Calculated properties

compound, symmetry, functional, remark, result
trigonal Hg5SeS4, "P3m1, #156", r2SCAN + spin-orbit coupling, "The undoped crystal's own electrons and holes change the coefficient by 10 μV/K or more up to 10¹⁹ per cm³ at 300 K, up to 10²⁰ at 600 K and up to 10²⁰ at 900 K, and the second set's often at heavier doping and lower temperature too. Those values, of which some even have their sign reversed, hang on the gap, and on giving electrons and holes the same relaxation time. r2SCAN can close a real gap", intrinsic a-axis conductivity per unit relaxation time (σa/τ) at room temperature 0.88 ×10¹⁸ per Ω m s; intrinsic a-axis conductivity per unit relaxation time (σa/τ) at T = 600 K 2.4 ×10¹⁸ per Ω m s; intrinsic a-axis conductivity per unit relaxation time (σa/τ) at T = 900 K 4.1 ×10¹⁸ per Ω m s
Mg3In2Se6, R3, r2SCAN + spin-orbit coupling, -, intrinsic a-axis conductivity per unit relaxation time (σa/τ) at T = 900 K 0.00060 ×10¹⁸ per Ω m s; intrinsic c-axis conductivity per unit relaxation time (σc/τ) at T = 900 K 0.00060 ×10¹⁸ per Ω m s
tetragonal In2AgAsTe2, "I-4m2, #119", HSE06 + spin-orbit coupling, -, intrinsic a-axis conductivity per unit relaxation time (σa/τ) at room temperature 0.00095 ×10¹⁸ per Ω m s; intrinsic a-axis conductivity per unit relaxation time (σa/τ) at T = 600 K 0.079 ×10¹⁸ per Ω m s; intrinsic a-axis conductivity per unit relaxation time (σa/τ) at T = 900 K 0.44 ×10¹⁸ per Ω m s; intrinsic c-axis conductivity per unit relaxation time (σc/τ) at T = 600 K 0.070 ×10¹⁸ per Ω m s; intrinsic c-axis conductivity per unit relaxation time (σc/τ) at T = 900 K 0.39 ×10¹⁸ per Ω m s
trigonal ScAgSe2, "P-3m1, #164", HSE06 + spin-orbit coupling, -, undoped conductivity σ divided by scattering time τ at 900 K 0.0015 ×10¹⁸ per Ω m s
rhombohedral Al2SrSb2, "R-3m, #166", r2SCAN + spin-orbit coupling, "The undoped crystal's own electrons and holes change the coefficient by 10 μV/K or more up to 10¹⁸ per cm³ at 300 K, up to 10¹⁹ at 600 K and up to 10¹⁹ at 900 K, and the second set's often at heavier doping and lower temperature too. Those values, of which some even have their sign reversed, hang on the gap, and on giving electrons and holes the same relaxation time. r2SCAN usually makes a gap too narrow. HSE06 gives these bands a gap of 0.29 eV", intrinsic a-axis conductivity per unit relaxation time (σa/τ) at room temperature 0.23 ×10¹⁸ per Ω m s; intrinsic a-axis conductivity per unit relaxation time (σa/τ) at T = 600 K 1.5 ×10¹⁸ per Ω m s; intrinsic a-axis conductivity per unit relaxation time (σa/τ) at T = 900 K 3.7 ×10¹⁸ per Ω m s; intrinsic c-axis conductivity per unit relaxation time (σc/τ) at room temperature 0.32 ×10¹⁸ per Ω m s; intrinsic c-axis conductivity per unit relaxation time (σc/τ) at T = 600 K 1.9 ×10¹⁸ per Ω m s; intrinsic c-axis conductivity per unit relaxation time (σc/τ) at T = 900 K 4.4 ×10¹⁸ per Ω m s
2H-copper indium oxide, "P6_3/mmc, #194", HSE06 + spin-orbit coupling, -, undoped conductivity σ divided by scattering time τ at 900 K 0.00046 ×10¹⁸ per Ω m s
In2Se3, P-3m1, HSE06 + spin-orbit coupling, -, intrinsic a-axis conductivity per unit relaxation time (σa/τ) at T = 600 K 0.064 ×10¹⁸ per Ω m s; intrinsic a-axis conductivity per unit relaxation time (σa/τ) at T = 900 K 0.77 ×10¹⁸ per Ω m s; intrinsic c-axis conductivity per unit relaxation time (σc/τ) at T = 600 K 0.068 ×10¹⁸ per Ω m s; intrinsic c-axis conductivity per unit relaxation time (σc/τ) at T = 900 K 0.75 ×10¹⁸ per Ω m s
tetragonal Ni4Ti3Sb4, "I-42m, #121", HSE06 + spin-orbit coupling, -, undoped conductivity σ divided by scattering time τ at 600 K 0.0042 ×10¹⁸ per Ω m s; undoped conductivity σ divided by scattering time τ at 900 K 0.11 ×10¹⁸ per Ω m s
tetragonal In2CdSiAs4, "I-42m, #121", r2SCAN + spin-orbit coupling, "The undoped crystal's own electrons and holes change the coefficient by 10 μV/K or more up to 10¹⁹ per cm³ at 900 K, and the second set's often at heavier doping and lower temperature too. Those values hang on the gap, and on giving electrons and holes the same relaxation time. r2SCAN usually makes a gap too narrow. HSE06 gives these bands a gap of 0.94 eV", undoped conductivity σ divided by scattering time τ at 600 K 0.0098 ×10¹⁸ per Ω m s; undoped conductivity σ divided by scattering time τ at 900 K 0.13 ×10¹⁸ per Ω m s
PtSeS, P3m1, HSE06 + spin-orbit coupling, -, undoped conductivity σ divided by scattering time τ at room temperature 3.5e-05 ×10¹⁸ per Ω m s; undoped conductivity σ divided by scattering time τ at 600 K 0.032 ×10¹⁸ per Ω m s; undoped conductivity σ divided by scattering time τ at 900 K 0.43 ×10¹⁸ per Ω m s
monoclinic PdTa2Se2S4, "C2/m, #12", r2SCAN + spin-orbit coupling, "The undoped crystal's own electrons and holes change the coefficient by 10 μV/K or more up to 10²⁰ per cm³ at 300 K, up to 10²⁰ at 600 K and up to 10²¹ at 900 K, and the second set's often at heavier doping and lower temperature too. Those values, of which some even have their sign reversed, hang on the overlap, and on giving electrons and holes the same relaxation time. r2SCAN can close a real gap. HSE06 gives these bands no gap", "intrinsic σ/τ along the most conductive axis at room temperature 180 ×10¹⁸ per Ω m s; intrinsic σ/τ along the most conductive axis at 600 K 190 ×10¹⁸ per Ω m s; intrinsic σ/τ along the most conductive axis at 900 K 190 ×10¹⁸ per Ω m s; undoped electrical conductivity normalised by relaxation time τ (second principal axis, 300 K) 22 ×10¹⁸ per Ω m s; undoped electrical conductivity normalised by relaxation time τ (second principal axis, 600 K) 22 ×10¹⁸ per Ω m s; undoped electrical conductivity normalised by relaxation time τ (second principal axis, 900 K) 21 ×10¹⁸ per Ω m s"
ZnSnSbP, Cc, HSE06 + spin-orbit coupling, -, undoped conductivity σ divided by scattering time τ at 600 K 0.00049 ×10¹⁸ per Ω m s; undoped conductivity σ divided by scattering time τ at 900 K 0.021 ×10¹⁸ per Ω m s
tetragonal MgY2Ge2, "P4/mbm, #127", r2SCAN + spin-orbit coupling, "The undoped crystal's own electrons and holes change the coefficient by 10 μV/K or more up to 10²¹ per cm³ at 300 K, up to 10²¹ at 600 K and up to 10²¹ at 900 K, and the second set's often at heavier doping and lower temperature too. Those values hang on the overlap, and on giving electrons and holes the same relaxation time. r2SCAN can close a real gap. HSE06 gives these bands no gap", intrinsic a-axis conductivity per unit relaxation time (σa/τ) at room temperature 110 ×10¹⁸ per Ω m s; intrinsic a-axis conductivity per unit relaxation time (σa/τ) at T = 600 K 110 ×10¹⁸ per Ω m s; intrinsic a-axis conductivity per unit relaxation time (σa/τ) at T = 900 K 110 ×10¹⁸ per Ω m s; intrinsic c-axis conductivity per unit relaxation time (σc/τ) at room temperature 210 ×10¹⁸ per Ω m s; intrinsic c-axis conductivity per unit relaxation time (σc/τ) at T = 600 K 210 ×10¹⁸ per Ω m s; intrinsic c-axis conductivity per unit relaxation time (σc/τ) at T = 900 K 210 ×10¹⁸ per Ω m s
cubic Rh3ScC, "Pm-3m, #221", HSE06 + spin-orbit coupling, -, undoped conductivity σ divided by scattering time τ at room temperature 7.5 ×10¹⁸ per Ω m s; undoped conductivity σ divided by scattering time τ at 600 K 12 ×10¹⁸ per Ω m s; undoped conductivity σ divided by scattering time τ at 900 K 20 ×10¹⁸ per Ω m s
orthorhombic ScCuCaSeS2, "Cmcm, #63", r2SCAN + spin-orbit coupling, "The undoped crystal's own electrons and holes change the coefficient by 10 μV/K or more up to 10¹⁸ per cm³ at 900 K, and the second set's often at heavier doping and lower temperature too. Those values hang on the gap, and on giving electrons and holes the same relaxation time. r2SCAN usually makes a gap too narrow. HSE06 gives these bands a gap of 1.64 eV", undoped conductivity σ divided by scattering time τ at 600 K 0.00042 ×10¹⁸ per Ω m s; undoped conductivity σ divided by scattering time τ at 900 K 0.020 ×10¹⁸ per Ω m s
AgCu2SbS4, I-42m, r2SCAN + spin-orbit coupling, "The undoped crystal's own electrons and holes change the coefficient by 10 μV/K or more up to 10¹⁹ per cm³ at 300 K, up to 10²⁰ at 600 K and up to 10²⁰ at 900 K, and the second set's often at heavier doping and lower temperature too. Those values, of which some even have their sign reversed, hang on the gap, and on giving electrons and holes the same relaxation time. r2SCAN usually makes a gap too narrow. HSE06 gives these bands a gap of 0.72 eV", undoped conductivity σ divided by scattering time τ at room temperature 0.48 ×10¹⁸ per Ω m s; undoped conductivity σ divided by scattering time τ at 600 K 1.5 ×10¹⁸ per Ω m s; undoped conductivity σ divided by scattering time τ at 900 K 3.4 ×10¹⁸ per Ω m s
hexagonal Zn2CuSr2P3, "P6_3/mmc, #194", r2SCAN + spin-orbit coupling, "The undoped crystal's own electrons and holes change the coefficient by 10 μV/K or more up to 10¹⁹ per cm³ at 600 K and up to 10²⁰ at 900 K, and the second set's often at heavier doping and lower temperature too. Those values hang on the gap, and on giving electrons and holes the same relaxation time. r2SCAN usually makes a gap too narrow. HSE06 gives these bands a gap of 0.81 eV", intrinsic a-axis conductivity per unit relaxation time (σa/τ) at room temperature 0.0035 ×10¹⁸ per Ω m s; intrinsic a-axis conductivity per unit relaxation time (σa/τ) at T = 600 K 0.34 ×10¹⁸ per Ω m s; intrinsic a-axis conductivity per unit relaxation time (σa/τ) at T = 900 K 2.1 ×10¹⁸ per Ω m s
monoclinic WBaN3, "C2/m, #12", r2SCAN + spin-orbit coupling, "The undoped crystal's own electrons and holes change the coefficient by 10 μV/K or more up to 10¹⁸ per cm³ at 900 K, and the second set's often at heavier doping and lower temperature too. Those values hang on the gap, and on giving electrons and holes the same relaxation time. r2SCAN usually makes a gap too narrow. HSE06 gives these bands a gap of 2.02 eV", undoped conductivity σ divided by scattering time τ at 900 K 0.0028 ×10¹⁸ per Ω m s
tetragonal GaInSb2, "I-42d, #122", r2SCAN + spin-orbit coupling, "The undoped crystal's own electrons and holes change the coefficient by 10 μV/K or more up to 10¹⁸ per cm³ at 300 K, up to 10¹⁹ at 600 K and up to 10¹⁹ at 900 K, and the second set's often at heavier doping and lower temperature too. Those values, of which some even have their sign reversed, hang on the gap, and on giving electrons and holes the same relaxation time. r2SCAN usually makes a gap too narrow. HSE06 gives these bands a gap of 0.39 eV", intrinsic a-axis conductivity per unit relaxation time (σa/τ) at room temperature 0.16 ×10¹⁸ per Ω m s; intrinsic a-axis conductivity per unit relaxation time (σa/τ) at T = 600 K 0.59 ×10¹⁸ per Ω m s; intrinsic a-axis conductivity per unit relaxation time (σa/τ) at T = 900 K 1.3 ×10¹⁸ per Ω m s; intrinsic c-axis conductivity per unit relaxation time (σc/τ) at room temperature 0.16 ×10¹⁸ per Ω m s; intrinsic c-axis conductivity per unit relaxation time (σc/τ) at T = 600 K 0.59 ×10¹⁸ per Ω m s; intrinsic c-axis conductivity per unit relaxation time (σc/τ) at T = 900 K 1.3 ×10¹⁸ per Ω m s
orthorhombic PbO2 (lead dioxide), "Pnma, #62", r2SCAN + spin-orbit coupling, "The undoped crystal's own electrons and holes change the coefficient by 10 μV/K or more up to 10²¹ per cm³ at 300 K, up to 10²¹ at 600 K and up to 10²¹ at 900 K, and the second set's often at heavier doping and lower temperature too. Those values, of which some even have their sign reversed, hang on the overlap, and on giving electrons and holes the same relaxation time. r2SCAN can close a real gap", intrinsic a-axis conductivity per unit relaxation time (σa/τ) at room temperature 3.6 ×10¹⁸ per Ω m s; intrinsic a-axis conductivity per unit relaxation time (σa/τ) at T = 600 K 6.6 ×10¹⁸ per Ω m s; intrinsic a-axis conductivity per unit relaxation time (σa/τ) at T = 900 K 10 ×10¹⁸ per Ω m s; ratio of b-axis electrical conductivity to relaxation time at room temperature without doping 2.7 ×10¹⁸ per Ω m s; ratio of b-axis electrical conductivity to relaxation time at 600 K without doping 5.9 ×10¹⁸ per Ω m s; ratio of b-axis electrical conductivity to relaxation time at 900 K without doping 10 ×10¹⁸ per Ω m s
Aurivillius-phase barium bismuth niobate, -, r2SCAN + spin-orbit coupling, -, undoped conductivity σ divided by scattering time τ at 900 K 0.00010 ×10¹⁸ per Ω m s
tetragonal AlRh5Sc2B2, "P4/mbm, #127", r2SCAN + spin-orbit coupling, "The undoped crystal's own electrons and holes change the coefficient by 10 μV/K or more up to 10²¹ per cm³ at 300 K, up to 10²¹ at 600 K and up to 10²¹ at 900 K, and the second set's often at heavier doping and lower temperature too. Those values hang on the overlap, and on giving electrons and holes the same relaxation time. r2SCAN can close a real gap. HSE06 gives these bands no gap", undoped conductivity σ divided by scattering time τ at room temperature 130 ×10¹⁸ per Ω m s; undoped conductivity σ divided by scattering time τ at 600 K 130 ×10¹⁸ per Ω m s; undoped conductivity σ divided by scattering time τ at 900 K 130 ×10¹⁸ per Ω m s
tetragonal GaHg2CuSe4, "I-42m, #121", r2SCAN + spin-orbit coupling, "The undoped crystal's own electrons and holes change the coefficient by 10 μV/K or more up to 10¹⁹ per cm³ at 300 K, up to 10²⁰ at 600 K and up to 10²⁰ at 900 K, and the second set's often at heavier doping and lower temperature too. Those values, of which some even have their sign reversed, hang on the gap, and on giving electrons and holes the same relaxation time. r2SCAN can close a real gap", undoped conductivity σ divided by scattering time τ at room temperature 0.67 ×10¹⁸ per Ω m s; undoped conductivity σ divided by scattering time τ at 600 K 1.9 ×10¹⁸ per Ω m s; undoped conductivity σ divided by scattering time τ at 900 K 3.5 ×10¹⁸ per Ω m s
Au2O3, Fdd2, r2SCAN + spin-orbit coupling, "The undoped crystal's own electrons and holes change the coefficient by 10 μV/K or more up to 10¹⁸ per cm³ at 900 K, and the second set's often at heavier doping and lower temperature too. Those values hang on the gap, and on giving electrons and holes the same relaxation time. r2SCAN usually makes a gap too narrow. HSE06 gives these bands a gap of 2.47 eV", undoped conductivity σ divided by scattering time τ at 900 K 0.0060 ×10¹⁸ per Ω m s
perovskite barium zirconium sulfide, -, HSE06 + spin-orbit coupling, -, undoped conductivity σ divided by scattering time τ at 900 K 0.00027 ×10¹⁸ per Ω m s
Ca3Ge2As4, P21/c, DFT-HSE06, -, undoped conductivity σ divided by scattering time τ at 600 K 4.1e-05 ×10¹⁸ per Ω m s; undoped conductivity σ divided by scattering time τ at 900 K 0.0038 ×10¹⁸ per Ω m s